DFT results

At the r²SCAN level, Co₄F₁₁ (P1) shows a unit cell volume (15 atoms) of 203.1 Å³. At the r²SCAN level, K2PdF4 (C2/m) shows a unit cell volume of 240.1 Å³ and a number of formula units Z of 2. According to PBEsol, ordered Sn₀.₂₅Si₀.₇₅ (P2₁/m) has a unit cell volume (8 atoms) of 183.4 Å³. At the GFN1-xTB (tight binding) level, Si₂CGe (P3m1) shows a unit cell volume (Z = 3) of 198.6 Å³. According to r²SCAN, Ti2VCN2 (I4/mmm) has a unit cell volume of 112.0 Å³, a number of formula units Z of 2 and a volume per atom of 9.334 Å³. According to r2SCAN+rVV10, SbTeSe3 (P21/m) has a unit cell volume (10 atoms) of 298.2 Å³. At the r²SCAN level, Sc2Rh5SiB2 (P4/mbm) shows a unit cell volume of 257.4 Å³ and a number of formula units Z of 2. At the MACE-MPA-0 (machine-learned potential) level, PdNiGe₂ (Pmn2₁) shows a unit cell volume of 121.2 Å³, a number of atoms in the cell of 8 and a volume per atom of 15.16 Å³. At the r²SCAN level, Sc2FeAgC (P4/mmm) shows a unit cell volume (Z = 1) of 78.65 Å³. According to PBEsol, MgCd₂Ir₉ (Imm2) has a unit cell volume (Z = 2) of 353.1 Å³. According to r²SCAN, SrZr(BO3)2 (R-3c) has a unit cell volume (hexagonal axes) of 737.4 Å³ and a number of formula units Z of 6. At the SOGGA level, PbCd₅Te₆ (R3) shows a unit cell volume (hexagonal axes) of 1273 Å³, a number of formula units Z of 3 and a volume per atom of 35.37 Å³. At the SevenNet-0 (machine-learned potential) level, Ba₅SrO₆ (C2/m) shows a unit cell volume of 511.5 Å³, a number of formula units Z of 2 and a volume per atom of 21.31 Å³. According to PBEsol, ZnHg₂S₂Se (Cmc2₁) has a unit cell volume of 580.9 Å³ and a number of formula units Z of 4. At the PBEsol level, BaScGeF (P4/nmm) shows a unit cell volume of 195.4 Å³ and a number of formula units Z of 2. According to PET-OMAD-S (machine-learned potential), Li2AuSn (F-43m) has a unit cell volume (16 atoms) of 266.1 Å³.